ZnPt₈Ni₂ in C2/m, no. 12 by r²SCAN → zz component of the Ni electric-field-gradient tensor in its principal axis system 4.33 ×10²¹ V/m², asymmetry parameter of the electric field gradient at Ni 0.38, absolute value of eQV_zz/h at the nickel nucleus 16.9 MHz, frequency of the uppermost Ni NQR line 8.67 MHz, zz component of the Zn electric-field-gradient tensor in its principal axis system -1.21 ×10²¹ V/m², asymmetry parameter of the electric field gradient at Zn 0.66
sodalite-type Al₆Ca₄O₁₂S in I4̄3m, no. 217 by r²SCAN → closest Al–O contact distance 1.75 angstrom, closest Ca–O contact distance 2.27 angstrom, closest Ca–S contact distance 2.78 angstrom
MgCuO2 in Cmme by GGA-PBEsol → near-Fermi-level density of states (DOS, window half-width ≈ 0.2 eV) 0.253 states/eV per atom
ZnLaAsN in P6₃mc, no. 186 by r²SCAN → plasma frequency 2.89 eV, rms electron group velocity at E_F 2.74 ×10⁵ m/s, figure of merit ρ_0λ 19.4 ×10⁻¹⁶ Ω m², minimum unscreened plasma frequency 2.41 eV, ω_p,max 3.10 eV, ρλ product along the best axis 18.1 ×10⁻¹⁶ Ω m²
In2Al2PAs3 in Cmmm by r²SCAN → longest In bond length in the first coordination shell 2.753 angstrom
SnKFrO₃ in C2/c, no. 15 by r²SCAN → energy above the ground-state hull 0.0 meV per atom, volumetric mass density 5.93 g cm⁻³, formation energy E_f calculated with spin–orbit coupling (SOC) -1.746 eV/atom
RbC4O3SF9 in P21/c by r²SCAN+rVV10 → m_h* (∥ a) 2.2 m₀, hole effective mass along the b axis 5.0 m₀
BiTi₈Sb₂ in C2/m, no. 12 by r²SCAN → total magnetic moment per atom 0.00 μ_B/atom
Al₂MnTi in P4/mmm, no. 123 by DFT-LDA → total magnetic moment per atom 0.63 μ_B/atom
FeLa₂Ge₂ in C2/m, no. 12 by r²SCAN → d ln M/d ln V 0.47, bulk modulus (K) 64.9 GPa
AlHf₃CN in P3̄m1, no. 164 by r²SCAN → interband contribution to ε_2 at 0.5 eV 42, interband contribution to ε_2 at 0.75 eV 34, interband contribution to ε_2 at 1 eV 27, interband contribution to ε_2 at 1.25 eV 22, interband contribution to ε_2 at 1.5 eV 20, interband contribution to ε_2 at 2 eV 26
2H-WSe2 in P63/mmc, V on W's site by HSE → trap level E_t − E_v (0/1-) 0.34 eV, trap depth E_c − E_t (0/1-) 1.18 eV
Sn₁₂PtGe₁₁O₄₈ in Cmmm, no. 65 by B3LYP → total magnetic moment per atom 0.00 μ_B/atom
Ga₄InAg₄ in P4₂/nmc, no. 137 by r²SCAN → R(450 nm) 73 %, R(550 nm) 74 %, R(633 nm) 74 %, R(650 nm) 74 %
Ti₃MgLa₂Sr₂O₁₂ in P1, no. 1, free carriers (electrons) by HSE06 + spin-orbit coupling → thermoelectric power (TEP) at 900 K with doping of 1e+18 per cubic centimetre -652 μV/K, thermoelectric power (TEP) at 900 K with doping of 1e+19 per cubic centimetre -454 μV/K, thermoelectric power (TEP) at 900 K with doping of 1e+20 per cubic centimetre -256 μV/K, thermoelectric power (TEP) at 900 K with doping of 1e+21 per cubic centimetre -74 μV/K
Ti3Al5 in P4/mmm by r²SCAN → volumetric mass density 3.65 g cm⁻³